DFT results

formula, symmetry, system, theory, result
Na6HCl5, C2/m, -, DFT-r2SCAN, hole effective mass mh* at 2° to the [101] axis 4.6 m0; hole effective mass along the b axis 14 m0; hole effective mass mh* at 2° to the [10−1] axis 19 m0
MgRh4Zn2Ga, P4/mmm, -, DFT-r2SCAN, electronic density of states at the Fermi level N(EF) 0.37 per eV per atom
Sr4ScV3O12, I4/mmm, -, r²SCAN+U, bulk elastic modulus 177 GPa
baddeleyite (zirconium dioxide), -, Cl_{O}–F_{i} center, DFT-HSE06, net spin moment at charge +2 0 μB; net spin moment at charge 0 0 μB; net spin moment at charge -1 1 μB